Calculations on Ge$_{3}$Si$_{3}$N$_{8}$ (P-6) with LDA yield a unit-cell volume (14 atoms) of 156.5 Å³.

Calculations on KCu$_{2}$VSe$_{4}$ (Ama2) with r²SCAN yield a conventional cell volume (Z = 4) of 793.9 Å³ and a volume per atom of 24.81 Å³.